DFT results

Task: estimate the DFT-HSE06 result for CdGa4P4Se (R3m) ([0001] axis strained uniaxially by +0.5%).
Answer: calculated bandgap 2.12 eV

Task: estimate the DFT-r2SCAN result for Ca2MgGa7 (P-4m2).
Answer: R(450 nm) 61 %, R(550 nm) 64 %, R(633 nm) 59 % and R(650 nm) 59 %